Computed values

At the r²SCAN level, NRu2Ta4 [Fd-3m] shows a volume per atom of 14.9 A^3/atom.
According to r²SCAN + SOC, holes in the valence band of BaCaSi [P4/nmm] (remark: The undoped crystal's own electrons and holes change the coefficient by 10 μV/K or more up to 10¹⁸ per cm³ at 300 K, up to 10²⁰ at 600 K and up to 10²⁰ at 900 K, and the second set's often at heavier doping and lower temperature too. Those values, of which some even have their sign reversed, hang on the gap, and on giving electrons and holes the same relaxation time. r2SCAN usually makes a gap too narrow. HSE06 gives these bands a gap of 0.44 eV) has a Seebeck coefficient α for a doping density of 1e+18/cm³ at 900 K of -97 μV/K, a Seebeck coefficient α for a doping density of 1e+19/cm³ at 900 K of -67 μV/K, a Seebeck coefficient α for a doping density of 1e+20/cm³ at 900 K of 203 μV/K and a Seebeck coefficient α for a doping density of 1e+21/cm³ at 900 K of 169 μV/K.
At the PBEsol level, Co2HfIn2Ni2Zr [P-4m2] shows a density of states within about 0.4 eV of the Fermi energy of 0.801 states/eV per atom, a spin polarisation near the Fermi level of -9.63 %, a maximum spin magnetic moment on a single atom of 0.565 μB and an enthalpy of mixing ΔH_mix from the F-43m end members HfCoNiIn and ZrCoNiIn of 0.182 meV/atom.
According to r²SCAN, Pd5Sb2Sr [Immm] has a partial DOS of Sr 4d states at E_F per eV and Sr atom of 0.37, a partial DOS of Pd 4d states at E_F per eV and Pd atom of 0.38, a partial DOS of Sb 5s states at E_F per eV and Sb atom of 0.042 and a partial DOS of Sb 5p states at E_F per eV and Sb atom of 0.64.